Calculated properties

Crystal; Symmetry; Theory; Direct absorption onset at α = 1 μm⁻¹ [eV]; Theoretical absorption threshold measured from the band-gap energy [eV]; Direct absorption onset at α = 10 μm⁻¹ [eV]; α_dir(589 nm) [per μm]; Ideal solar cell efficiency η (thickness L = 0.5 μm, direct absorption) [%]
AlCmO3; R-3c; r2SCAN shifted to the HSE06 gap; 6.13; 0.07; 6.18; 0.00; 0.0